compound, space group, method, calculated E_gap [eV]
yttrium magnesium titanium sulfide (YMgTiS4), "Imma, no. 74", HSE, 1.7
SbO(AsO4), "C2/c, no. 15", HSE, 4.1
V-Pd-In compound V2Pd8In, "C2/m, no. 12", r²SCAN, 0.0
Ba6Ca2RuIr3O18, "Cm, no. 8", HSE, 0.3